Simulation summary

HfO6Pb2Ti in No. 146 (on the lattice of Pb2HfZrO6) was studied in r²SCAN (remark: without LO-TO splitting), where its highest zone-center phonon frequency equals 646 cm⁻¹.
Within AMSET without the carriers' screening of phonons (r2SCAN's bands fitted to HSE06's, with spin-orbit coupling), 2H-stannic sulfide is found to have a peak power factor with holes at 600 K by AMSET along the best axis of 14.0 μW/(cm K²), a conductivity with 10¹⁹ holes per cm³ at 600 K by AMSET of 8 S/cm and a mobility with 10¹⁹ holes per cm³ at 600 K by AMSET of 5 cm²/(V s).